Computed values

Crystal	Symmetry	observed	Functional	Result
monoclinic Hg2UO4	P2/m	-	r2SCAN+rVV10	crystal density 9.82 g/cm³; formation energy with respect to competing phases -10 meV atom⁻¹; cohesive energy Ec 4.69 eV/atom
GdIrPt	P4122	-	r2SCAN	crystal density 16.34 g/cm³; formation energy with respect to competing phases 0 meV atom⁻¹; cohesive energy Ec 6.59 eV/atom; total density of states (TDOS) at EF 0.69 per eV per atom
trigonal LiBaAlF6	P-31c	-	r2SCAN	crystal density 3.77 g/cm³; formation energy with respect to competing phases 24 meV atom⁻¹; cohesive energy Ec 5.24 eV/atom
hexagonal ZnAl3As4	P63mc	-	r2SCAN	crystal density 4.07 g/cm³; cohesive energy Ec 3.41 eV/atom; total density of states (TDOS) at EF 0.419 per eV per atom
cubic Na4I3F	Pm-3m	-	PBEsol	crystal density 3.456 g/cm³; mean NN distance 3.091 Å; a-axis lattice constant 6.182 Å; I–neighbour distance averaged over the 6 closest atoms 3.091 Å; F–neighbour distance averaged over the 6 closest atoms 3.091 Å
hexagonal actinium tribromide	P63/m	density = 5.85 g/cm³ (298 K)	r2SCAN+rVV10	crystal density 5.81 g/cm³; formation energy with respect to competing phases -432 meV atom⁻¹
trigonal LiV2F6	P-31c	-	r2SCAN	crystal density 3.80 g/cm³; cohesive energy Ec 5.02 eV/atom; total density of states (TDOS) at EF 0.463 per eV per atom
cubic BaTl	Pm-3m	-	r2SCAN	crystal density 7.32 g/cm³; cohesive energy Ec 2.57 eV/atom